Calculated properties

r2SCAN with HSE06's shift run on melt-quenched amorphous Sb39Ge19Te24Se18 (remark: a learned potential made the glass) finished: index of refraction at 1550 nm = 4.883
r2SCAN with HSE06's shift run on melt-quenched amorphous Ga16S46Se38 (remark: a learned potential made the glass) finished: index of refraction at 1550 nm = 2.449
r2SCAN with HSE06's shift run on melt-quenched amorphous Si25Ge23Te52 (remark: a learned potential made the glass) finished: index of refraction at 1550 nm = 3.794
r2SCAN with HSE06's shift run on melt-quenched amorphous Ge19Te81 (remark: a learned potential made the glass) finished: index of refraction at 1550 nm = 4.640
r2SCAN with HSE06's shift run on amorphous Ge19Sb18Te51Se12 (remark: a learned potential made the glass) finished: index of refraction at 1550 nm = 4.409
r2SCAN with HSE06's shift run on melt-quenched amorphous Ge29Se66S5 (remark: a learned potential made the glass) finished: index of refraction at 1550 nm = 2.401
r2SCAN with HSE06's shift run on amorphous Ge23Sb12Te56Se9 (remark: a learned potential made the glass) finished: index of refraction at 1550 nm = 4.259
r2SCAN with HSE06's shift run on melt-quenched amorphous Sb30As18Ge7Se45 (remark: a learned potential made the glass) finished: index of refraction at 1550 nm = 3.533